Simulation summary

BaLaBS4 [#11], (110) surface plane, top layer B, then a half-occupied layer of S and S, from the bulk band edges | HSE06 | valence band maximum below the vacuum level 6.45 eV